1. FeIn2Se4 (I-42m): r²SCAN+rVV10 vibrational free energy (50 K) 25 meV/atom, vibrational free energy (100 K) 19 meV/atom, vibrational free energy (200 K) -5 meV/atom, vibrational free energy (298 K) -40 meV/atom, vibrational free energy (600 K) -193 meV/atom, vibrational free energy (1000 K) -454 meV/atom
2. tetragonal NbMnRu2 (P4/mmm, No. 123): r²SCAN log moment slope with log volume 0.53, hydrostatic bulk modulus 228 GPa